Calculations on Rb2NaNbSe4 in Fddd with r²SCAN+rVV10 yield a theoretical minimum direct band gap of 2.19 eV.
With HSE06, we obtain for Ce2CuLaN4 in Cmcm, no. 63 a theoretical minimum direct band gap of 1.84 eV and a theoretical Eg^SOC of 1.79 eV.
Calculations on CuRbS2SeTi in P21/m, no. 11 with HSE06 yield a theoretical minimum direct band gap of 1.10 eV and a theoretical Eg^SOC of 1.01 eV.
Calculations on CrLi2O4Ti in Pnma, no. 62 with r²SCAN+U yield a theoretical minimum direct band gap of 1.04 eV.
With HSE06, we obtain for CeK2N4Np in P2/m, no. 10 a theoretical minimum direct band gap of 2.23 eV.
With HSE06, we obtain for LiTlDyCl5 in C2/c (remark: 4f levels left out) a theoretical minimum direct band gap of 5.33 eV, a theoretical Eg^SOC of 5.08 eV and a theoretical direct gap Eg,dir with spin-orbit coupling included of 5.11 eV.
When ZnIn2Te4 (I-4) is measured, the smallest direct gap is 1.87 eV (reflectivity). With LC-ωPBE, we obtain for zinc indium telluride (ZnIn2Te4) in I-4, no. 82 (using the r2SCAN-rVV10 relaxed structure) a theoretical minimum direct band gap of 5.98 eV.
Calculations on CaGeO8P2 in C2/c, no. 15 with HSE06 yield a theoretical minimum direct band gap of 6.67 eV and a theoretical Eg^SOC of 6.44 eV.
Calculations on AlCrMnNb in F-43m, no. 216 with HSE06 yield a theoretical minimum direct band gap of 0.46 eV.
With HSE06, we obtain for MnO4Sb in Pnc2, no. 30 a theoretical minimum direct band gap of 1.78 eV and a theoretical Eg^SOC of 1.78 eV.
With r²SCAN+rVV10, we obtain for BeI4LiRb in P21/m, no. 11 a theoretical minimum direct band gap of 4.23 eV and a theoretical Eg^SOC of 3.97 eV.
With HSE06, we obtain for MnO3Zn2 in Pmc21, no. 26 a theoretical minimum direct band gap of 2.08 eV.
Calculations on alpha-tungsten hexachloride with HSE06, corrected for spin-orbit coupling yield a theoretical minimum direct band gap of 2.90 eV.
With HSE06, we obtain for LiPaS6Sb2 in R3, no. 146 a theoretical minimum direct band gap of 2.33 eV, a theoretical Eg^SOC of 2.13 eV and a theoretical direct gap Eg,dir with spin-orbit coupling included of 2.15 eV.
With HSE06, we obtain for FrNa2NbO4 in I-42m, no. 121 a theoretical minimum direct band gap of 5.01 eV, a theoretical Eg^SOC of 4.77 eV and a theoretical direct gap Eg,dir with spin-orbit coupling included of 4.77 eV.
With HSE06, we obtain for Al2O5Sr2 in Ima2, no. 46 a theoretical minimum direct band gap of 4.57 eV and a theoretical Eg^SOC of 4.57 eV.